non-crystalline Sb-Se (40 at.% Se, balance Sb) / r²SCAN+rVV10 (remark: a learned potential made the glass) / phonon heat capacity C_v(100 K) in the harmonic approximation 0.189 J/(g K) / phonon heat capacity C_v(150 K) in the harmonic approximation 0.213 J/(g K) / phonon heat capacity C_v(200 K) in the harmonic approximation 0.224 J/(g K) / phonon heat capacity C_v(250 K) in the harmonic approximation 0.229 J/(g K) / phonon heat capacity C_v(300 K) in the harmonic approximation 0.231 J/(g K) / phonon heat capacity C_v(400 K) in the harmonic approximation 0.234 J/(g K)
non-crystalline Se0.4Te0.34Ge0.26 / r²SCAN+rVV10 (remark: a learned potential made the glass) / phonon heat capacity C_v(500 K) in the harmonic approximation 0.261 J/(g K) / phonon heat capacity C_v(600 K) in the harmonic approximation 0.262 J/(g K)
non-crystalline Al0.52B0.35P0.13O1.63 / r²SCAN+rVV10 (remark: a learned potential made the glass) / phonon heat capacity C_v(500 K) in the harmonic approximation 1.06 J/(g K) / phonon heat capacity C_v(600 K) in the harmonic approximation 1.13 J/(g K)
non-crystalline CH (atomic ratio C:H = 51:49, ρ = 1.536 g/cm³) / r²SCAN+rVV10 (remark: a learned potential made the glass) / phonon heat capacity C_v(100 K) in the harmonic approximation 0.339 J/(g K) / phonon heat capacity C_v(150 K) in the harmonic approximation 0.546 J/(g K) / phonon heat capacity C_v(200 K) in the harmonic approximation 0.746 J/(g K) / phonon heat capacity C_v(250 K) in the harmonic approximation 0.948 J/(g K) / phonon heat capacity C_v(300 K) in the harmonic approximation 1.15 J/(g K) / phonon heat capacity C_v(400 K) in the harmonic approximation 1.54 J/(g K)
amorphous Hf57Ta37Zr6 oxide / r²SCAN+rVV10 (remark: a learned potential made the glass) / phonon heat capacity C_v(100 K) in the harmonic approximation 0.122 J/(g K) / phonon heat capacity C_v(150 K) in the harmonic approximation 0.179 J/(g K) / phonon heat capacity C_v(200 K) in the harmonic approximation 0.224 J/(g K) / phonon heat capacity C_v(250 K) in the harmonic approximation 0.258 J/(g K) / phonon heat capacity C_v(300 K) in the harmonic approximation 0.284 J/(g K) / phonon heat capacity C_v(400 K) in the harmonic approximation 0.317 J/(g K)
non-crystalline silicon boron aluminum barium oxynitride (Si0.68B0.17Al0.09Ba0.06O1.294N0.344) / r²SCAN+rVV10 (remark: a learned potential made the glass) / phonon heat capacity C_v(500 K) in the harmonic approximation 0.890 J/(g K) / phonon heat capacity C_v(600 K) in the harmonic approximation 0.952 J/(g K)
amorphous Co62B29C9 / r2SCAN meta-GGA (remark: a learned potential made the glass) / phonon heat capacity C_v(100 K) in the harmonic approximation 0.215 J/(g K) / phonon heat capacity C_v(150 K) in the harmonic approximation 0.324 J/(g K) / phonon heat capacity C_v(200 K) in the harmonic approximation 0.399 J/(g K) / phonon heat capacity C_v(250 K) in the harmonic approximation 0.452 J/(g K) / phonon heat capacity C_v(300 K) in the harmonic approximation 0.489 J/(g K) / phonon heat capacity C_v(400 K) in the harmonic approximation 0.535 J/(g K)
non-crystalline Se0.83Ge0.09S0.08 / r²SCAN+rVV10 (remark: a learned potential made the glass) / phonon heat capacity C_v(100 K) in the harmonic approximation 0.231 J/(g K) / phonon heat capacity C_v(150 K) in the harmonic approximation 0.274 J/(g K) / phonon heat capacity C_v(200 K) in the harmonic approximation 0.296 J/(g K) / phonon heat capacity C_v(250 K) in the harmonic approximation 0.308 J/(g K) / phonon heat capacity C_v(300 K) in the harmonic approximation 0.316 J/(g K) / phonon heat capacity C_v(400 K) in the harmonic approximation 0.323 J/(g K)
amorphous 81ZrO₂·19Al₂O₃ / r²SCAN+rVV10 (remark: a learned potential made the glass) / phonon heat capacity C_v(100 K) in the harmonic approximation 0.182 J/(g K) / phonon heat capacity C_v(150 K) in the harmonic approximation 0.297 J/(g K) / phonon heat capacity C_v(200 K) in the harmonic approximation 0.390 J/(g K) / phonon heat capacity C_v(250 K) in the harmonic approximation 0.461 J/(g K) / phonon heat capacity C_v(300 K) in the harmonic approximation 0.514 J/(g K) / phonon heat capacity C_v(400 K) in the harmonic approximation 0.582 J/(g K)
Fe₇₉Nb₂Cu₁Si₄B₁₄ metallic glass / r2SCAN meta-GGA (remark: a learned potential made the glass) / phonon heat capacity C_v(100 K) in the harmonic approximation 0.235 J/(g K) / phonon heat capacity C_v(150 K) in the harmonic approximation 0.331 J/(g K) / phonon heat capacity C_v(200 K) in the harmonic approximation 0.387 J/(g K) / phonon heat capacity C_v(250 K) in the harmonic approximation 0.422 J/(g K) / phonon heat capacity C_v(300 K) in the harmonic approximation 0.444 J/(g K) / phonon heat capacity C_v(400 K) in the harmonic approximation 0.469 J/(g K)
non-crystalline Te0.69As0.16Ge0.15 / r²SCAN+rVV10 (remark: a learned potential made the glass) / phonon heat capacity C_v(100 K) in the harmonic approximation 0.179 J/(g K) / phonon heat capacity C_v(150 K) in the harmonic approximation 0.201 J/(g K) / phonon heat capacity C_v(200 K) in the harmonic approximation 0.210 J/(g K) / phonon heat capacity C_v(250 K) in the harmonic approximation 0.215 J/(g K) / phonon heat capacity C_v(300 K) in the harmonic approximation 0.218 J/(g K) / phonon heat capacity C_v(400 K) in the harmonic approximation 0.221 J/(g K)
non-crystalline silicon magnesium boron oxynitride (Si0.53Mg0.39B0.08O1.01N0.373) / r²SCAN+rVV10 (remark: a learned potential made the glass) / phonon heat capacity C_v(500 K) in the harmonic approximation 1.03 J/(g K) / phonon heat capacity C_v(600 K) in the harmonic approximation 1.09 J/(g K)